Computed values

1. monoclinic Ga4Ba2SeS3Te4 (space group #6): PBEsol+D3(BJ) hole effective mass (harmonic mean over directions) 0.648 mₑ
2. trigonal NpTlCsBr6 (space group #163): r2SCAN+U EFG Vzz (Cs) 3.33 ×10²¹ V/m², electric field gradient asymmetry η at the cesium nucleus 0.00, magnitude of the Cs quadrupole coupling constant 0.276 MHz, max. NQR freq. (Cs) 0.059 MHz, EFG Vzz (Tl) 7.15 ×10²¹ V/m², electric field gradient asymmetry η at the thallium nucleus 0.00
3. hexagonal Sn2CoMg6 (space group #189): r2SCAN average Bader volume per Mg atom 7.7 Å3, average Bader volume per Co atom 47.1 Å3, average Bader volume per Sn atom 47.1 Å3
4. monoclinic Zn2Sr2Si (space group #12): r2SCAN hyperbolic bandwidth 0.00 eV, avg. Im ε_inter for λ from 800 to 2500 nm 22
5. tetragonal In2Ti6C (space group #123): PBEsol crystallographic density Dx 6.118 g/cm^3, ⟨dNN⟩ 2.460 Å, unit cell dimension a 4.191 Å, lattice parameter c 8.173 Å, mean bond length between the C site and its 6 nearest neighbours 2.110 Å
6. hexagonal TiTl2Ge3O9 (space group #176): r2SCAN E above hull 2 meV/atom, crystal binding energy relative to isolated atoms 5.00 eV per atom, crystallographic density Dx 6.20 g/cm^3, formation energy per atom including spin-orbit coupling -1.907 eV per atom
7. rhombohedral ZnCd4Se5 (space group #160), conduction electrons: r2SCAN+SOC thermoelectric power at 600 K and a carrier density of 1e+18 cm⁻³ -299 μV K⁻¹, thermoelectric power at 600 K and a carrier density of 1e+19 cm⁻³ -129 μV K⁻¹
8. RbNaMgP2O7 (space group Cmc21): r2SCAN (remark: signs depend on the cell's orientation) SHG coefficient d31 0.56 pm/V, SHG coefficient d33 -0.45 pm/V, SHG coefficient d32 -0.20 pm/V
9. trigonal Ga2AgSc3 (space group #164): r2SCAN maximum ρλ over the transport axes 26.0 ×10⁻¹⁶ Ω m²
10. tetragonal Zn3Au2Cu (space group #123): SevenNet-0 (machine-learned potential) min. optical phonon freq. at Γ (imag. as negative) 34.94 cm⁻¹
11. orthorhombic Ga4Pt2MgSr (space group #38): r2SCAN (remark: metallic, and in good metals electrons carry most of the heat) electronic thermal conductivity from the Wiedemann–Franz law at 300 K 27 W m⁻¹ K⁻¹, bulk modulus divided by modulus of rigidity 2.23, vl 3.81 km/s, shear-wave speed cs 2.02 km/s, average elastic wave velocity vm 2.25 km/s, Debye temperature 252 K, minimum lattice thermal conductivity κ_min 0.62 W m⁻¹ K⁻¹
12. Cu2WTe4 (space group P-42m): r2SCAN+rVV10 EFG Vzz (Te) 10.5 ×10²¹ V/m², electric field gradient asymmetry η at the tellurium nucleus 0.83
13. monoclinic C7H6MnN4O2 (space group #14): r2SCAN+rVV10 E above hull 226 meV/atom, crystal binding energy relative to isolated atoms 5.08 eV per atom, crystallographic density Dx 2.04 g/cm^3
14. monoclinic W3Mo (space group #10): PBEsol bulk resistivity at room temperature 5.3 μΩ·cm
15. orthorhombic InLaS3 (space group #62), La vacancy defect (v_La), defect formation energy minimized over growth conditions: r2SCAN with HSE06 band edges (remark: further charges may be stable) E_f(q = +1, EF = E_VBM) 1.30 eV, E_f(q = -1, EF = E_VBM) 1.82 eV, E_f(q = -3, EF = E_VBM) 3.90 eV
16. Na4AgAt5 (space group R-3m): r2SCAN+rVV10 shifted to the HSE06 gap calculated absorption edge offset above Eg 0.52 eV, threshold energy for direct absorption of 10 per micrometer 4.22 eV, direct absorption coefficient at 589 nm 0.00 per μm, η_max of an ideal 0.5 μm thick solar cell (direct transitions only) 3.5 %
17. monoclinic IrRuCa2O6 (space group #14), double counting: following, bands: pbesol, kelvin: 600: PBEsol+DMFT at 600 K percentage of magnetic-ion-derived states at the poorer edge of the DMFT gap Eg, reported as 0 if Eg is zero or set by a wide band 10 %
18. tetragonal Pd2GdGe2 (space group #139): r2SCAN maximum ρλ over the transport axes 17.5 ×10⁻¹⁶ Ω m²
19. hexagonal LuCsO2 (space group #194): HSE06 calculated direct gap Eg^dir 4.46 eV
20. orthorhombic Ti2CdO5(001) slab (space group #63): r2SCAN surface IP 6.69 eV
21. orthorhombic Cr3MoB4 (space group #44): r2SCAN G 226 GPa, Young's modulus of elasticity 529 GPa, Poisson ratio 0.17, crystallographic density Dx 6.90 g/cm^3, bulk modulus 269 GPa, universal elastic anisotropy index 0.08
22. rhombohedral Ni3Sr (space group #166): PBEsol average DOS within approximately ±0.4 eV of the Fermi level 1.148 states/eV per atom, spin polarisation near the Fermi level -28.73 %, maximum site-projected spin moment 0.358 Bohr magnetons
23. triclinic Sn23Bi2Sr7O32 (space group #1): r2SCAN crystallographic density Dx 5.90 g/cm^3, E_compound − E_competing phases 119 meV/atom
24. rhombohedral LuTeF (space group #166): PET-MAD-S 1.6 (machine-learned potential) bulk modulus B 65 GPa
25. TaNi4Al5 (space group P4/mmm), +1% biaxial strain in the (001) plane: rMS-RPBEl V/N 12.9 Å^3/atom
26. tetragonal BiCoLa3(100) slab (space group #140), 14.9 Å thick layer: r2SCAN work function φ 2.22 eV
27. orthorhombic Sn2Ca3O7 (space group #36): strained cells' stresses (r2SCAN) longitudinal modulus CL as entered in AMSET 241 GPa
28. hexagonal CoCN2 (space group #194): r2SCAN E above hull 109 meV/atom, crystal binding energy relative to isolated atoms 5.38 eV per atom, crystallographic density Dx 4.04 g/cm^3
29. tetragonal CuMgO2 (space group #107): vdW-DF3-opt2 average DOS within approximately ±0.2 eV of the Fermi level 0.189 states/eV per atom, average electron speed at the Fermi level 6.337 10⁵ m/s, elastic stiffness c11 268.9 GPa, elastic stiffness c12 72.49 GPa, elastic stiffness c13 2.90 GPa, elastic stiffness c33 25.57 GPa
30. monoclinic LiGeTaO5 (space group #15): r2SCAN pressure derivative of the band gap 22.6 meV/GPa, calculated hydrostatic deformation potential of the gap (dE_g/dlnV) -2.71 eV, calculated rate of change of the minimum vertical gap with the natural logarithm of volume -2.71 eV, bulk modulus 120 GPa
31. trigonal GdLaRb2O4 (space group #164): r2SCAN maximum spin moment within an atomic sphere 6.88 Bohr magnetons
32. orthorhombic SrLiSb (space group #62), conduction electrons: r2SCAN+SOC (remark: The undoped crystal's own electrons and holes change the coefficient by 10 μV/K or more up to 10¹⁸ per cm³ at 900 K, and the second set's often at heavier doping and lower temperature too. Those values hang on the gap, and on giving electrons and holes the same relaxation time. r2SCAN usually makes a gap too narrow. HSE06 gives these bands a gap of 1.01 eV) thermoelectric power at 600 K and a carrier density of 1e+18 cm⁻³ -568 μV K⁻¹, thermoelectric power at 600 K and a carrier density of 1e+19 cm⁻³ -373 μV K⁻¹, thermoelectric power at 600 K and a carrier density of 1e+20 cm⁻³ -201 μV K⁻¹, thermoelectric power at 600 K and a carrier density of 1e+21 cm⁻³ -76 μV K⁻¹